According to r²SCAN, RuNb₄Ta₄ (I4/mmm) has a bare plasma frequency ωpl of 5.58 eV, an RMS Fermi velocity of 4.55 ×10⁵ m/s, a product of resistivity and mean free path of 8.24 ×10⁻¹⁶ Ω m², an ωp,min of 4.66 eV, a max. plasma freq. of 7.07 eV and a ρλ product along the best axis of 5.07 ×10⁻¹⁶ Ω m².
At the r2SCAN with spin–orbit coupling level, n-type conduction in TaScO₄ (P2₁/c) shows a thermopower at 300 K for a doping level of 1e+18 cm⁻³ of -515 μV/K, a thermopower at 300 K for a doping level of 1e+19 cm⁻³ of -320 μV/K, a thermopower at 300 K for a doping level of 1e+20 cm⁻³ of -150 μV/K and a thermopower at 300 K for a doping level of 1e+21 cm⁻³ of -33 μV/K.
At the r2SCAN+rVV10 level, Sn₂La₅Te₂ (Cmce) shows a La 5d electron count per atom (filled states) of 2.2, a lanthanum 5d band centre (filled states only, Fermi level at zero) of -1.92 eV, a La 4f electron count per atom (filled states) of 0.1, a lanthanum 4f band centre (filled states only, Fermi level at zero) of -1.70 eV, a Sn 5s electron count per atom (filled states) of 1.3 and a tin 5s band centre (filled states only, Fermi level at zero) of -7.17 eV.
At the HSE06 level, a nearest-neighbor Hᵢ–V_Te pair in ZnTe (F-43m) (remark: the host may rearrange around v_Te–H_i(-1); v_Te–H_i can rearrange into a lower defect; v_Te can rearrange into a lower defect) shows a binding energy Eb for V_Te⁰ + Hᵢ¹⁻ -> (V_Te-Hᵢ)¹⁻ (positive if bound) of 1.49 eV.
At the r²SCAN level, InNiSm (P-62m) shows an average QTAIM atomic volume of Sm of 19.3 Å^3, an average QTAIM atomic volume of Ni of 19.5 Å^3 and an average QTAIM atomic volume of In of 23.4 Å^3.
At the r²SCAN level, EuSiF₆ (R-3m) shows a total magnetic moment per atom of 0.9 Bohr magnetons per atom.
At the r²SCAN level, ordered RuSb₁.₅As₀.₅ (Pm) shows a formation energy relative to the convex hull of 37 meV atom⁻¹, an atomization energy per atom of 4.14 eV/atom, a crystal density of 8.73 g/cm³ and a ΔEf with SOC of -0.288 eV/atom.
According to r2SCAN+rVV10 with HSE06 band edges, hexagonal GaN(11-20) covered by YTaO₄(001) has a valence band offset Ev(YTaO₄) − Ev(GaN) of -1.46 eV and a conduction band offset Ec(YTaO₄) − Ec(GaN) of 0.971 eV.
At the r²SCAN level, SnCuAs₂ (Pmn2₁) shows an atomic volume of 24 A^3/atom.
According to r2SCAN with HSE06 band edges, Zr on Er's site in ErCuS2 (Pnma) (in the growth that favours it most) (remark: further charges may be stable) has a formation energy (EF = Eg/2) of 0.47 eV.
According to r²SCAN, MnCaB₄ (Cmmm) has a modulus of rigidity of 181 GPa, a Young's modulus (Y) of 399 GPa, a Poisson ratio (ν) of 0.10, a crystal density of 3.96 g/cm³, a bulk modulus of elasticity of 166 GPa and a universal anisotropic index of 0.10.
At the r²SCAN level, YScB₂O₆ (R-3) shows a mean on-site interatomic force constant (IFC) for Y of 202 N/m, a mean on-site interatomic force constant (IFC) for Sc of 245 N/m, a mean on-site interatomic force constant (IFC) for B of 614 N/m and a mean on-site interatomic force constant (IFC) for O of 319 N/m.
According to r2SCAN with HSE06 band edges, the point defect P_Ga in Ga₂Sr₃P₄ (C2/c) (in the growth environment that most promotes this defect) (remark: further charges may be stable) has a defect formation energy of the +2 charge state for EF at the valence band edge of 0.12 eV, a defect formation energy of the +1 charge state for EF at the valence band edge of 0.74 eV, a defect formation energy of the 0 charge state for EF at the valence band edge of 1.24 eV, a defect formation energy of the -1 charge state for EF at the valence band edge of 2.74 eV and a defect formation energy of the -2 charge state for EF at the valence band edge of 4.02 eV.
At the vdW-DF-cx level, ZnNiPtTi (I-4m2) shows an average Fermi velocity of 1.763 10⁵ m/s.
At the r²SCAN level, Ga₃Au₄Ba₂Si (P-4m2) shows a wavelength of the reflectance dip of 670 nm and a reflectivity at the bottom of the spectral dip of 61 %.
According to r²SCAN, ordered Ba₀.₅Ca₀.₅Rh₂ (F-43m) has an elastic stiffness constant C11 of 156 GPa, an elastic stiffness constant C12 of 96.9 GPa and an elastic stiffness constant C44 of 35.4 GPa.